formula & space group & functional & colour CIELAB (L*) & colour CIELAB (a*) & colour CIELAB (b*) & colour CIELAB (C*) \\
\hline
Ag6Ga8Sn & R-3 & r2SCAN & 92 & 0.00 & 2 & 2 \\